crystal	symmetry	case	method	remark	result
MoSi2C3	I-4m2	-	PBEsol	-	D(E) averaged from about 0.2 eV below to about 0.2 eV above E_F 0.498 states/eV per atom; VRH shear modulus G 85.97 GPa; Hill-averaged Young's modulus 228.1 GPa; elastic stiffness constant C11 371.5 GPa; elastic stiffness constant C12 98.85 GPa; elastic stiffness constant C13 167.8 GPa
Sc2Pt5Zn	Pbam	(100) slab, 13.9 Å thick	WC	-	D(E) averaged from about 0.2 eV below to about 0.2 eV above E_F 0.303 states/eV per atom
Mg3Y3Pt2Al	P-62m	(10-10) slab, 19.3 Å thick	mBEEF	doubtful	D(E) averaged from about 0.2 eV below to about 0.2 eV above E_F 0.706 states/eV per atom
In3S4	Cmmm	-1% uniaxial strain along [010]	r2SCAN	-	D(E) averaged from about 0.2 eV below to about 0.2 eV above E_F 0.134 states/eV per atom; longitudinal stress in uniaxial tension (+) or compression (−) -1.037 GPa
Ag3Sn4	R-3m	-	PBEsol	-	D(E) averaged from about 0.2 eV below to about 0.2 eV above E_F 0.449 states/eV per atom
HfGa2	Cmcm	-	PBEsol	doubtful	D(E) averaged from about 0.2 eV below to about 0.2 eV above E_F 0.526 states/eV per atom
Zr3Mo	P4/nmm	-	SCAN+rVV10	doubtful	D(E) averaged from about 0.2 eV below to about 0.2 eV above E_F 1.432 states/eV per atom
Ag5Cu	-	(010) film, about 8 Å thick ({11-20} on the underlying hexagonal axes)	PBEsol	-	D(E) averaged from about 0.2 eV below to about 0.2 eV above E_F 0.290 states/eV per atom
SrAuGa2Sn	Imm2	-	MGGAC	-	D(E) averaged from about 0.2 eV below to about 0.2 eV above E_F 0.267 states/eV per atom
LaNiO3	R-3c	+3% (0001) biaxial strain	BLYP	-	D(E) averaged from about 0.2 eV below to about 0.2 eV above E_F 0.403 states/eV per atom
SrMg2InGe	I4mm	-	PBEsol+D3(BJ)	-	D(E) averaged from about 0.2 eV below to about 0.2 eV above E_F 0.281 states/eV per atom
AuCuIn2Bi4	P3m1	-1% biaxial strain in the (0001) plane	LDA	-	D(E) averaged from about 0.2 eV below to about 0.2 eV above E_F 0.474 states/eV per atom
NbRu5Al4	P4/mmm	-	WC	-	D(E) averaged from about 0.2 eV below to about 0.2 eV above E_F 0.614 states/eV per atom
Mn2Pt2PdNi	P4mm	-	SCAN+rVV10	-	D(E) averaged from about 0.2 eV below to about 0.2 eV above E_F 0.620 states/eV per atom; spin polarization near the Fermi level -55.09 %; largest atomic spin magnetic moment 4.082 Bohr magnetons
LaPdGaZn	R3m	-	LDA	-	D(E) averaged from about 0.2 eV below to about 0.2 eV above E_F 0.844 states/eV per atom; mean carrier speed at the Fermi energy 3.959 10⁵ m/s
Ru2AuAl3	P4/mmm	-	rSCAN	-	D(E) averaged from about 0.2 eV below to about 0.2 eV above E_F 0.209 states/eV per atom
Ti4CoPd	P4/mmm	-	r2SCAN	-	D(E) averaged from about 0.2 eV below to about 0.2 eV above E_F 0.664 states/eV per atom; spin polarization near the Fermi level 7.01 %; largest atomic spin magnetic moment 1.247 Bohr magnetons
NiS2	Pnnm	(100) slab, 18.1 Å thick	HSE06	-	D(E) averaged from about 0.2 eV below to about 0.2 eV above E_F 0.489 states/eV per atom
Ti2MnRh2AuGa2	P-4m2	-	r2SCAN	-	D(E) averaged from about 0.2 eV below to about 0.2 eV above E_F 0.397 states/eV per atom; VRH shear modulus G 65.44 GPa; Hill-averaged Young's modulus 176.7 GPa; elastic stiffness constant C11 295.2 GPa; elastic stiffness constant C12 119.1 GPa; elastic stiffness constant C13 178.7 GPa
Al4MnCu	P4/mmm	-	PBEsol	-	D(E) averaged from about 0.2 eV below to about 0.2 eV above E_F 0.265 states/eV per atom
Sr2AuZn	P2_1/m	+0.75% (001) biaxial strain	r2SCAN	-	D(E) averaged from about 0.2 eV below to about 0.2 eV above E_F 0.694 states/eV per atom; strain energy per atom 0.384 meV/atom; direction-averaged in-plane stress σ_ip (positive for tension) 0.287 GPa
Ge2BiSbTe6	Cm	-	mBEEF	-	D(E) averaged from about 0.2 eV below to about 0.2 eV above E_F 0.327 states/eV per atom
AuSn	P-6m2	-	r2SCAN	-	D(E) averaged from about 0.2 eV below to about 0.2 eV above E_F 0.422 states/eV per atom; mean carrier speed at the Fermi energy 10.96 10⁵ m/s
HfTaNi4Si4	Cmmm	P = 20 GPa	optPBE-vdW	-	D(E) averaged from about 0.2 eV below to about 0.2 eV above E_F 0.529 states/eV per atom